r2SCAN+rVV10 predicts that In2GeTe4 in I-42m, #121 has a states at the Fermi level of 0.031 per eV per atom.

r²SCAN gives SrCu4Au3O12 in Im-3 a shear modulus of 84.0 GPa, a Young's modulus of 219 GPa, a Poisson ratio of 0.30, a density of 8.87 g/cm³, a hydrostatic bulk modulus of 183 GPa and a universal anisotropy index of 0.05.

PBEsol+DMFT at 600 K with a fixed double counting, paramagnetic predicts that CaMn4Al6Si2 (calcium manganese aluminum silicide) in Immm, #71 (double counting: fixed, bands: pbesol, kelvin: 600) has a paramagnet's gap by DMFT of 0.0 eV, a mass enhancement by DMFT of 3.20, an electronic heat capacity coefficient γ by DMFT, per formula unit of 74.9 mJ/(mol K²), a paramagnet's largest lasting local moment along one axis by DMFT of 1.66 μB and a largest instantaneous local moment along one axis by DMFT of 2.47 μB.

r²SCAN gives the (101) surface plane of NaAgSn2F10·2H2O in P1, #1 a surface energy of 0.19 J/m2.